With r2SCAN+rVV10, we obtain for iron tin selenide (FeSnSe3) [P-1] a unit cell volume of 1282 Å³, a number of atoms in the cell of 50 and a volume per atom of 25.63 Å³. Calculations on intermetallic BaAuGa [P2_13] with r2SCAN+rVV10 yield a cell volume V of 332.4 Å³ and a number of atoms in the cell of 12. Calculations on Nb3TeCl7 [P3m1] with rev-vdW-DF2 yield a conventional cell volume of 267.4 Å³ and a number of formula units Z of 1. Calculations on InSbTe2 [P4/mmm] with PET-OMAD-S (machine-learned potential) yield a unit cell volume (Z = 1) of 118.9 Å³. Calculations on SnPb2CGe2 [C2] with DFT (PBEsol) yield a unit-cell volume of 308.6 Å³ and a number of formula units Z of 2. With MACE-MPA-0 (machine-learned potential), we obtain for ruthenium tantalum oxide (RuTaO4) [Cmmm] a unit cell volume (Z = 2) of 139.5 Å³. Calculations on lithium silver oxide (LiAgO) [R3m] with DFT (PBE) yield a cell volume V (hexagonal axes) of 443.0 Å³ and a number of atoms in the cell of 36. With DFT-LDA, we obtain for intermetallic HfAuCuIn [F-43m] a conventional cell volume (Z = 4) of 269.3 Å³ and a volume per atom of 16.83 Å³. Calculations on Lu4AsP3 [R-3m] with r2SCAN meta-GGA yield a unit cell volume (hexagonal axes) of 515.3 Å³ and a number of formula units Z of 3. With r2SCAN meta-GGA, we obtain for Zr2GeTe [P63/mmc] a unit cell volume of 181.7 Å³ and a number of formula units Z of 2. Calculations on intermetallic Mn2CuAu9 [P4/mmm] with r2SCAN meta-GGA yield a unit cell volume (12 atoms) of 201.0 Å³. With r2SCAN meta-GGA, we obtain for lithium nickel phosphide (Li3Ni4P4) [I4/mmm] a unit cell volume of 286.7 Å³ and a number of formula units Z of 2. Calculations on MnCo3 [P-6m2] with DFT (PBEsol) (remark: doubtful) yield a cell volume V (4 atoms) of 40.47 Å³. With r2SCAN+rVV10, we obtain for ScTiAsP [P4/nmm] a unit cell volume (8 atoms) of 142.1 Å³. With r2SCAN+D3(BJ), we obtain for SiBiTe3 [R-3] a unit cell volume (hexagonal axes, 30 atoms) of 1007 Å³. Calculations on NaPb7 [Fm-3m] with r2SCAN meta-GGA yield a unit cell volume of 969.9 Å³ and a number of formula units Z of 4.